Computed values

Rb3LuBrCl5 in No. 1 was studied in r²SCAN+D4, where its me* equals 0.45 m₀.
Al8PAs4Sb3 in No. 160 was studied in r2SCAN, where its me* equals 0.35 m₀.
Within HISS, C10H4Br2N4S4 in P21/c is found to have a me* of 1.47 m₀.
Within r2SCAN, Ba2SeS2 in Cmc21 (remark: doubtful) is found to have a me* of 0.52 m₀.